Formula & Space group & Method & Remark & Result \\
\hline
AgHgBr3 & Pmn2_1, No. 31 & r²SCAN+rVV10 & - & magnetic moment per formula unit 0.00 μB \\
TiCo2Al2 & I4/mmm, No. 139 & DFT (PBE) & another spin order may be lower & total magnetic moment 2.56 μB/formula unit \\
Ba4Nb3VO12 & Im-3m, No. 229 & r²SCAN+U & - & net magnetic moment 2.0 μB/formula unit \\
Fe5Ge & P4/mmm, No. 123 & r²SCAN+rVV10 & - & magnetic moment per formula unit 12.87 μB \\
CoRuF6 & P-1, No. 2 & r²SCAN+U & - & total spin moment 0.00 μB per formula unit \\
Ti4Os5Ge & P4/m, No. 83 & r2SCAN meta-GGA & - & magnetic moment 0.00 μB per formula unit \\
Zn3Se2S & Imm2 & r²SCAN+rVV10 & - & magnetic moment 0.00 μB per formula unit \\
Mg6Ag3Cd & P21/m & r2SCAN meta-GGA & - & total spin moment 0.00 μB/formula unit \\
K11In6Bi9 & P-1 & r²SCAN+rVV10 & - & total spin moment 0.00 μB per formula unit \\
Ca2SiB2O7 & C2/c & r2SCAN meta-GGA & - & magnetic moment per formula unit 0.00 μB \\
alpha-quartz silica & - & DFT (PBEsol) & - & net magnetic moment 0.00 μB/formula unit \\
Hf2Fe3Zn & P6_3/mmc, No. 194 & r2SCAN meta-GGA & - & total magnetic moment 0.00 μB/formula unit \\
Cs2(SH)(SeH) & Pm, No. 6 & r²SCAN+rVV10 & - & magnetic moment per formula unit 0.00 μB \\
antimony selenoiodide (SbSeI) & Pnma, No. 62 & r²SCAN+D4 & - & net moment 0.00 μB/formula unit \\
CuCo2As2O8 & P-1, No. 2 & DFT (PBEsol) & other calculations of this phase find no net moment & net moment 7.00 μB/formula unit \\
Ag16BiIn15Se16S16 & C2, No. 5 & HSEsol & - & total magnetic moment 0.00 μB per formula unit \\
VFe3N & Pm-3m, No. 221 & WC & doubtful; another spin order may be lower & total magnetic moment 1.59 μB/formula unit \\
MgCr2O4 & Fd-3m & HSE06 hybrid DFT & in its own antiferromagnetic order & total magnetic moment 0.00 μB/formula unit \\
Sc5HfSe8 & Immm, No. 71 & r2SCAN meta-GGA & - & net magnetic moment 0.00 μB/formula unit \\
perovskite potassium copper fluoride & I4/mcm, No. 140 & optB88-vdW & in its own antiferromagnetic order & magnetic moment per formula unit 0.00 μB \\
NpRh2Ge2 & I4/mmm, No. 139 & HISS & - & magnetic moment 4.19 μB/formula unit \\
LaTaC2 & R-3m & r²SCAN+rVV10 & - & magnetic moment 0.00 μB per formula unit \\
Na3Y3I2Br10 & P2/m, No. 10 & DFT (PBE) & - & total spin moment per formula unit 0.00 μB \\
TlSr2AsTe4 & Cm, No. 8 & r²SCAN+rVV10 & - & total spin moment 0.00 μB per formula unit \\